Simulation summary

Crystal; Space group; Case; Method; Remark; Result; experiment
CsGaTe2; C2/c, No. 15; -; r2SCAN+rVV10 shifted to the HSE06 gap; -; "RI (λ = 589 nm, ⊥ ab plane) 2.57; n (E ∥ b, λ = 589 nm) 2.72; index of refraction for a-polarized light (589 nm) 2.72"; -
ZnPd2In; P4/mmm; -; DFT-LDA; -; volume per atom 14.9 Å3/atom; -
Ti3Ni2Zn3; P-62m, No. 189; -; r²SCAN; -; volume per atom 14.3 Å3/atom; -
NbSi; Cmcm; dilute Ga solute; r²SCAN; -; "Ga solution enthalpy 0.06 eV; Ga solution enthalpy at saturation 0.20 eV; misfit volume of Ga 2.6 Å³"; -
C2H6N10O2; P-1, No. 2; under 2 GPa pressure; HSE06+D3(BJ); without LO-TO splitting; highest phonon wavenumber at q = 0 (without LO–TO splitting) 3086 cm⁻¹; -
beta-TeO2; Pbca; F on O's site, site 8c at 0.21 0.08 0.67, in the growth that favours it most; r2SCAN+rVV10 with HSE06 band edges; -; "formation energy E_f of the defect with charge +1 for a Fermi level at the top of the valence band -1.38 eV; formation energy E_f of the defect with charge -1 for a Fermi level at the top of the valence band 3.67 eV"; -
ZrTiPd2Cu2Al2; P-4m2, No. 115; +1.5% uniaxial deformation along [001]; TPSS; -; calculated E_gap 0.00 eV; -
RbCa2NpO6; R3, No. 146; -; r²SCAN; -; "Rb-site V_zz 6.21 ×10²¹ V/m²; (V_xx − V_yy)/V_zz at the Rb site 0.00; magnitude of the Rb quadrupole coupling constant 20.0 MHz; maximum rubidium nuclear quadrupole resonance (NQR) frequency 10.0 MHz; Np-site V_zz 7.71 ×10²¹ V/m²; (V_xx − V_yy)/V_zz at the Np site 0.00"; -
Co2Cu5; Immm; (100) surface, 4.9 Å film; r2SCAN+rVV10; doubtful: the run may have ended in a false, metastable or unconverged electronic or spin state; WF 4.49 eV; -
CaCuSn; P-62m; -; PET-OMAD-S (machine-learned potential); -; E_form -0.41 eV atom⁻¹; -
Y2Co3Al9; Cmcm, No. 63; (110) surface plane, Al-terminated, with YCo2Al5 beneath; r²SCAN; -; WF 4.32 eV; -
ordered Zr3Ga0.5Al0.5; P-6m2, No. 187; -; r²SCAN; -; E_form -0.31 eV atom⁻¹; -
Ca2AgReO6; P2_1/c, No. 14; (011) surface plane; r²SCAN; -; surface energy per unit area 0.76 J m-2; -
AlB2-type zirconium diboride; -; -; r²SCAN; -; "modulus of rigidity 239 GPa; Young's modulus of elasticity 540 GPa"; shear modulus = 220 GPa (ceramic), Young's modulus = 450 GPa (ceramic)
Y2Mo4O15; P2_1/c, No. 14; -; r²SCAN; -; "highest phonon frequency ω_max 999 cm⁻¹; frequency of the uppermost LO branch as q → 0 999 cm⁻¹; average phonon wavenumber 383 cm⁻¹; Debye characteristic temperature from the first moment of the phonon spectrum 735 K; largest frequency gap in the phonon band structure 329 cm⁻¹; zero-point energy correction 71.3 meV/atom"; -
Mg2Ni4AsP3; Amm2, No. 38; -; r²SCAN; -; longest As–X distance (X = first-shell neighbor) 2.357 Å; -
CaPtH2F8; C2/m; -; r2SCAN+rVV10; -; "hole effective mass along the a axis 4.7 mₑ; effective mass of holes in the b direction 6.3 mₑ"; -
ordered Nb0.75Ta0.25Mo; P4/mmm, No. 123; -; WC; -; calculated E_gap 0.00 eV; -
KYZnSe3; Cmcm; -; r2SCAN+rVV10; -; occupied Se 4p band center relative to the valence band maximum -1.81 eV; -
Y2FeO5; Pnma, No. 62; -; r2SCAN+U; -; "single-crystal elastic constant C11 205 GPa; single-crystal elastic constant C12 111 GPa; single-crystal elastic constant C13 109 GPa; single-crystal elastic constant C22 243 GPa; single-crystal elastic constant C23 117 GPa; single-crystal elastic constant C33 228 GPa"; -
KVBrCl6; C2; -; r2SCAN+rVV10; -; volume per atom 28.8 Å3/atom; -
Mn2Pd3Au6; C2/m, No. 12; (001) surface plane, 9.8 Å thick layer; WC; -; WF 4.85 eV; -
NaHg2AcF8; P2/m, No. 10; -; r²SCAN; -; "avg. Bader charge (Na) 0.92 e; avg. Bader charge (Hg) 1.35 e; avg. Bader charge (Ac) 2.48 e; avg. Bader charge (F) -0.76 e"; -
GaN(10-10) with a CaGe overlayer; -; -; r²SCAN; -; interfacial energy per unit area (γ_int) 0.71 J m-2; -
BeP2 (beryllium diphosphide); C2/c, No. 15; for T = 300 K; r²SCAN; -; "force from third-order IFCs as % of that from second-order IFCs at classical thermal displacements 13; 100 × τ_4ph⁻¹/τ_total⁻¹ for heat-carrying modes 5; percentage of κ_lat carried by phonon coherences 0.00"; -
Ti4Ir3Zn; Fmmm, No. 69; -; r²SCAN; -; mean interband ε″ (800–2500 nm) 43; -
Na3NiH5; Cmcm; -; r²SCAN; -; "high-frequency dielectric constant ε_∞ 4.97; vibrational part of the static dielectric constant 6.52; real part of the refractive index 2.23; optical birefringence 0.323; sub-gap reflectivity R 0.145; electronic polarizability 13.1 Å³ per formula unit"; -
BiCuO4; Cmmm; -1% biaxial strain in the (001) plane; r²SCAN; -; "longest O–X distance (X = first-shell neighbor) 2.327 Å; strain component in the direction normal to (001) 0.843 %"; -
BiAsO4; I41/a; at 300 K; r²SCAN; -; "κ_ph 2.6 W m⁻¹ K⁻¹; k_L (no isotope scattering) 2.6 W m⁻¹ K⁻¹; phonon thermal conductivity κ_ph in grains of size 100 nm 2.1 W m⁻¹ K⁻¹; lattice contribution to the thermal diffusivity 1.0 mm²/s; C_V 2.49 MJ/(m³ K); heat-capacity-weighted mean anharmonic linewidth relative to frequency (%) 2.6"; -
TlAuSe; Pmma, No. 51; -; r2SCAN+rVV10 shifted to the HSE06 gap; -; "index of refraction for a-polarized light (589 nm) 3.91; n (E ∥ b, λ = 589 nm) 4.43; RI at 589 nm (along c) 4.43"; -
YRuCu; Imma, No. 74; -; r²SCAN; -; volume per atom 17.0 Å3/atom; -
Ho2CuB4O10; P21/c; -; r2SCAN+U; 4f levels left out; "E above hull 0.0 meV/atom; mass per unit volume 6.49 g/cc; total magnetization excluding 4f moments 1 μB per formula unit"; -